Calculated properties

Formula & Space group & System & Method & Remark & Result & measured \\
\hline
C$_4$CaMg$_3$O$_{12}$ & R32 & - & DFT-r2SCAN & - & highest mode slope 5.2 cm-1/GPa; highest mode Gruneisen parameter 0.36; least Gruneisen parameter of modes from 50 cm-1 -6.3; bulk modulus 105 GPa & - \\
AuFe$_6$Pd$_{12}$ & R-3 & - & DFT-r2SCAN & - & sizes of spin moments (with spin-orbit coupling, Fe) 3.40 μB; sizes of spin moments (with spin-orbit coupling, Pd) 0.33 μB; net spin moment (with spin-orbit coupling) 23.60 μB per formula unit & - \\
CaMg$_{14}$Y & P4/mmm & - & DFT-r2SCAN & - & permittivity at 633 nm (ε1) -22; permittivity at 633 nm (ε2) 14 & - \\
AlAuNiZr & P-6m2 & - & DFT-r2SCAN & - & quadrupole coupling size (Al) 13.9 MHz; highest NQR line (Al) 4.16 MHz & - \\
Nb$_2$Se$_9$ & P-1 & vacant Nb site (Va$_{Nb}$), site 2i at 0.41 0.4 0.36 & r2SCAN+rVV10 with HSE06 band edges & further charges may be stable & unpaired electrons (charge 0) 1; unpaired electrons (charge -1) 0.00; unpaired electrons (charge -3) 0.00 & - \\
Cu$_4$SSe$_2$Te & I-4 & - & DFT-r2SCAN & - & volume 20.4 Å³ per atom & - \\
AlCo$_2$V & Fm-3m & - & SevenNet-0 (machine-learned potential) & - & lowest optical phonon at the zone centre (negative if imaginary) 18.90 cm⁻¹ & - \\
B$_7$Mg$_2$Rh$_{12}$ & P-6 & - & DFT-r2SCAN & - & unscreened plasma energy of free electrons 2.21 eV; least unscreened plasma energy over polarisations 2.09 eV; lowest plasmon 16.85 eV; plasmonic quality −ε1/ε2 at 633 nm 0.08; sunlight absorbed by an opaque piece 40 %; daylight through a 10 nm film 21 % & - \\
BaCa2Y6O12 & P-6 & - & DFT-r2SCAN & - & magnetic moment 0.00 μB per atom & - \\
CoFeS$_2$ & Aem2 & - & DFT-r2SCAN & - & mean spins with what they induce (Co) 1.94 μB; mean spins with what they induce (Fe) 3.47 μB & - \\
Al$_8$GdMn$_4$ & I4/mmm & - & DFT-r2SCAN & - & mean Bader charge (Gd) 1.37 e; mean Bader charge (Mn) -0.92 e; mean Bader charge (Al) 0.29 e & - \\
AlFO & P2$_1$/c & - & DFT-r2SCAN & - & volume 10.6 Å³ per atom & - \\
Cs$_3$NpSe$_6$Sr$_2$ & C2/m & - & r2SCAN+rVV10 & - & energy above hull 37 meV/atom; cohesive energy 4.05 eV/atom; density 5.12 g/cm³; formation energy with spin-orbit coupling -1.774 eV/atom & - \\
Er2Mg2Ru & I4/mmm & - & DFT-r2SCAN & - & permittivity at 633 nm (ε1) -6.6; permittivity at 633 nm (ε2) 20 & - \\
AgIn4AlSe8 & P-42m & - & r2SCAN+rVV10 & - & rms displacement at 298 K (Se, c) 0.118 Å; rms displacement at 298 K (Se, perpendicular to c) 0.127 Å & - \\
chalcopyrite CuGaTe$_2$ & I-42d & temperature: 300 & DFT-r2SCAN & - & lattice thermal conductivity in its best direction at 300 K by the Boltzmann equation in r2SCAN 11.84 W/(m K); mean lattice thermal conductivity with one isotope of each element at 300 K by the Boltzmann equation in r2SCAN 12.08 W/(m K); share of the heat-carrying phonons' scattering that is by four-phonon collisions at 300 K by the Boltzmann equation in r2SCAN 15.0 %; free path beyond which half of the heat is carried at 300 K by the Boltzmann equation in r2SCAN 174.4 nm; lattice thermal conductivity along a at 300 K by the Boltzmann equation in r2SCAN 11.84 W/(m K); lattice thermal conductivity along b at 300 K by the Boltzmann equation in r2SCAN 11.84 W/(m K) & thermal conductivity = 0.064 W/(cm K) (chalcopyrite) \\
CuIn$_5$La & P4/mmm & - & DFT-r2SCAN & - & shear modulus 23.3 GPa; Young's modulus 61.7 GPa; Poisson ratio 0.33; density 7.52 g/cm³; hydrostatic bulk modulus 59.0 GPa; universal anisotropy index 0.63 & - \\
PbNb3S6 & P63/mcm & holes & r2SCAN + SOC & The undoped crystal's own electrons and holes change the coefficient by 10 μV/K or more up to 10²¹ per cm³ at 300 K, up to 10²¹ at 600 K and up to 10²¹ at 900 K, and the second set's often at heavier doping and lower temperature too. Those values hang on the overlap, and on giving electrons and holes the same relaxation time. r2SCAN can close a real gap. HSE06 gives these bands no gap & Seebeck coefficient at 900 K (doping 1e+18 per cm³) 41 μV/K; Seebeck coefficient at 900 K (doping 1e+19 per cm³) 40 μV/K; Seebeck coefficient at 900 K (doping 1e+20 per cm³) 40 μV/K; Seebeck coefficient at 900 K (doping 1e+21 per cm³) 31 μV/K & - \\
MgGa2TeO6 & C2/c & at 600 K & DFT-r2SCAN & - & frequency below which heat is carried (50%) 59 cm-1; frequency below which heat is carried (90%) 177 cm-1 & - \\
Ba$_2$F$_6$Zn & I4/mmm & -3% biaxial strain in the (110) plane, other dimensions held & DFT-r2SCAN & - & energy relative to the unstrained cell 15.30 meV/atom; mean in-plane stress, positive in tension -5.193 GPa & - \\
Cr$_3$Zr & R-3m & - & DFT-r2SCAN & - & magnetic moment 0.65 μB per atom & - \\
AlN$_7$Sc$_6$ & I4/mmm & - & DFT-r2SCAN & - & lattice constant a 3.162 Å; lattice constant c 31.04 Å; density 4.224 g/cm³; mean distance to the nearest neighbour 2.167 Å & - \\
BaSr3Zn3 & R-3m & - & DFT-r2SCAN & - & site moments (Ba) 0.05 μB & - \\
CaMgInGa & F-43m & - & DFT-r2SCAN & - & mean Bader charge (Ca) 1.27 e; mean Bader charge (Mg) 1.45 e; mean Bader charge (In) -1.46 e; mean Bader charge (Ga) -1.26 e & - \\
rocksalt PbPo & - & - & r2SCAN+rVV10 & - & electron effective mass 0.12 electron masses & - \\
CeNa$_2$NpTe$_4$ & P2/m & - & r2SCAN+rVV10 & - & sizes of spin moments (with spin-orbit coupling, Ce) 1.05 μB; sizes of spin moments (with spin-orbit coupling, Np) 3.70 μB; net spin moment (with spin-orbit coupling) 4.88 μB per formula unit & - \\
In$_4$SSe$_3$ & P-3m1 & neutral vacant Se site (Va$_{Se}$) (site 1 of 3), 48-atom cell, from the pure elements & optB88-vdW & doubtful: it includes the strain energy of another functional's geometry & formation energy 1.93 eV & - \\
CaCuScTe2S & Cmcm & - & DFT-r2SCAN & - & r2SCAN gap without the coupling 0.50 eV & - \\
IrV$_8$ & I4/mmm & - & DFT-r2SCAN & - & volume 13.3 Å³ per atom & - \\
CsNb$_3$O$_{10}$Sr$_2$ & P4/mmm & p-type conduction & r2SCAN + SOC & - & Seebeck coefficient at 900 K (doping 1e+18 per cm³) 831 μV/K; Seebeck coefficient at 900 K (doping 1e+19 per cm³) 633 μV/K; Seebeck coefficient at 900 K (doping 1e+20 per cm³) 434 μV/K; Seebeck coefficient at 900 K (doping 1e+21 per cm³) 234 μV/K & - \\
ZrS$_3$ monolayer contacted by RuO$_2$(110) & - & - & r2SCAN+rVV10 & - & unrelaxed work of separation 0.350 J/m²; spacing 2.43 Å; work function of the contact 5.44 eV; change of vacuum level on adding the sheet -0.0293 eV & - \\
film of CuSe$_2$(010) on Sm$_2$O$_2$S(01-11) & - & - & r2SCAN+rVV10 & this method failed a lab check: work of separation & work of separation 0.46 J/m² & - \\